Calculated properties

Crystal	Space group	Case	Method	Remark	Result
Ba$_{3}$CaF$_{8}$	I4/mmm, no. 139	for T = 300 K	DFT (r2SCAN)	-	lattice thermal conductivity within one 100 nm grain (a) 1.7 W/(m K); lattice thermal conductivity within one 100 nm grain (b) 1.7 W/(m K); lattice thermal conductivity within one 100 nm grain (c) 1.6 W/(m K)
zinc telluride (ZnTe)	P6$_{4}$22, no. 181	-	r²SCAN+rVV10 and r²SCAN	signs depend on the cell's orientation	piezoelectric stress coefficient (e14) 0.50 C/m²
MnAu$_{12}$Zn$_{3}$	P$\bar{6}$m2, no. 187	-	DFT (r2SCAN)	-	mean Bader basin volume (Mn) 11.1 Å³; mean Bader basin volume (Au) 18.5 Å³; mean Bader basin volume (Zn) 11.5 Å³
BAlAs$_{2}$	Pmm2, no. 25	(001) biaxial strain, ε = +3%	PET-OMat-S+D3(BJ) (machine-learned potential)	-	lowest optical phonon at the zone centre (negative if imaginary) 64.11 cm⁻¹
NaGaPaCl$_{6}$	P$\bar{3}$1c, no. 163	-	r²SCAN+rVV10	-	energy of formation -1.91 eV/atom
Y$_{2}$Cu$_{2}$O$_{5}$	C2/m, no. 12	for T = 300 K	DFT (r2SCAN)	-	median free path (heat carriers) 14 nm; median speed (heat carriers) 3.5 km/s; median lifetime (heat carriers) 3.3 ps
ScMg$_{3}$Ag$_{2}$	P6$_{3}$/mmc, no. 194	-	DFT (r2SCAN)	-	colour CIELAB (L*) 77; colour CIELAB (a*) 0.00; colour CIELAB (b*) -10; colour CIELAB (C*) 10
Ba2ZrTiS6	R-3m	-	HSE06 with spin–orbit coupling	-	undoped Seebeck coefficient (a, 600 K) -139 μV/K; undoped Seebeck coefficient (a, 900 K) -85 μV/K; undoped Seebeck coefficient (c, 600 K) -464 μV/K; undoped Seebeck coefficient (c, 900 K) -322 μV/K